With r²SCAN, we obtain for the calcium tin bismuth nitride Ca₂SnBiN in #123 a N_3d(EF) of Ca in states/(eV·Ca atom) of 0.086, a N_5s(EF) of Sn in states/(eV·Sn atom) of 0.066, a N_5p(EF) of Sn in states/(eV·Sn atom) of 0.36, a N_6s(EF) of Bi in states/(eV·Bi atom) of 0.035, a N_6p(EF) of Bi in states/(eV·Bi atom) of 0.088 and a N_2p(EF) of N in states/(eV·N atom) of 0.21.
With PBEsol, we obtain for the titanium gold arsenide Ti₆AuAs₂ in #189 (remark: without LO-TO splitting) a highest phonon wavenumber at q = 0 (without LO–TO splitting) of 313 1/cm.